DFT results

[r²SCAN+rVV10] BiCa₂Cs₂Sb (P4mm): minimum Ca–Sb interatomic distance = 3.17 Å, minimum Ca–Bi interatomic distance = 3.21 Å, minimum Cs–Bi interatomic distance = 3.91 Å, minimum Cs–Sb interatomic distance = 3.93 Å
[r²SCAN+U+rVV10] Na3MnIn3Br8 (R-3m): mean atomic spin moment of manganese including its induced spin density = 5 Bohr magnetons
[r2SCAN] SrPdO3 (Cmcm): electron density-of-states effective mass = 6.0 m_0, CB effective density of states at 300 K = 3.7e+20 per cm³, energy separation between the two lowest conduction bands = 0.00 eV, mh* = 2.5 m_0, mh* (DOS) = 5.2 m_0, effective density of states in the valence band at 300 K = 3e+20 per cm³
[r2SCAN] Zr2WAl3 (R-3m): C11 = 257 GPa, C12 = 80.2 GPa, C13 = 90.1 GPa, C33 = 278 GPa, C44 = 107 GPa, C14 = 11.5 GPa
[r2SCAN] Ag₃Y₂Ba (P4/mmm): L* (CIELAB colour) = 65, CIE 1976 a* coordinate = -3, colour coordinate b* = -7, CIELAB chroma = 8
[rVV10] SiGe₃S₄ (Cm): DOS near EF (about ±0.4 eV) = 0.083 states/eV per atom, G_Hill = 19.11 GPa, VRH Young's modulus = 47.03 GPa, maximum zone-centre vibrational frequency of the computational cell = 490.9 1/cm, mixing energy relative to SiS and GeS in the Cmc21 structure = 5.293 meV atom⁻¹, νH = 0.231
[LDA] Y2TeSeF2 (C2/m) (remark: doubtful: it includes the strain energy of another functional's geometry): formation energy from the elements = -2.81 eV atom⁻¹
[r²SCAN+rVV10] C₄H₇GaO₈ (Ibam): EFG Vzz (Ga) = 2.34 ×10²¹ V/m², asymmetry parameter of the electric field gradient at Ga = 0.26, absolute value of the nuclear quadrupole coupling constant of gallium = 9.68 MHz, highest NQR transition frequency for Ga = 4.90 MHz
[r2SCAN] GaCu₃Ca₂ (P6₃/mmc): C11 = 120 GPa, C12 = 43.7 GPa, C13 = 43.7 GPa, C33 = 128 GPa, C44 = 32.2 GPa
[r²SCAN+rVV10 with HSE06 band edges] Fm3̄m KF (100) covered by Cmc2₁ WP₂ (010) (remark: this method failed a lab check: a barrier's change between two metals on one substrate): Schottky barrier to the conduction band = 5.15 eV, Schottky barrier to the valence band = 3.25 eV
[r²SCAN with HSE06 band edges] ZnBeGe₂As₄ (I4̄), point defect V_As, in the growth environment that most promotes this defect (remark: further charges may be stable): formation energy with the Fermi level at midgap = 1.77 eV
[r2SCAN] Al₀.₅₅Si₀.₄₅OxNy glass (N/(N+O) = 0.24) (remark: a learned potential made the glass): ΔE_form = -2.504 eV atom⁻¹